Computed values

Calculations on AgFe(CO3)2 (space group No. 148) with r2SCAN+U yield a lattice vibrational entropy at 50 K of 16 J/(mol K), a lattice vibrational entropy at 100 K of 52 J/(mol K), a lattice vibrational entropy at 200 K of 123 J/(mol K), a lattice vibrational entropy at 298 K of 180 J/(mol K), a lattice vibrational entropy at 600 K of 309 J/(mol K) and a lattice vibrational entropy at 1000 K of 421 J/(mol K).

Calculations on ScTiFe2 (space group No. 123) with r²SCAN yield an energy above the ground-state hull of 138 meV atom⁻¹, a cohesive energy per atom of 4.56 eV atom⁻¹, an electronic DOS g(E_F) of 0.98 per eV per atom, a bare linear specific-heat coefficient γ_b of 9.24 mJ/(mol K²) and a mass density of 5.52 g/cm³.

With r²SCAN, we obtain for RaSrSmCu3O6 (space group No. 99) an energy above the ground-state hull of 17 meV atom⁻¹, an electronic DOS g(E_F) of 0.12 per eV per atom, a bare linear specific-heat coefficient γ_b of 3.5 mJ/(mol K²), a mass density of 7.01 g/cm³ and a total mag. moment w/o 4f contribution of 0.00 μB per formula unit.

Experimentally, MgTiO3 (R-3) has a heat capacity of 91.5 J/(mol K) (298 K). Calculations on geikielite (magnesium titanate) (MgTiO3) with a learned potential, quasi-harmonic to first order, at constant pressure, without any electrons' part, on a structure that the potential relaxed and DFT didn't yield a molar heat capacity C_p at 300 K using a machine-learning force field of 91.5 J/(mol K).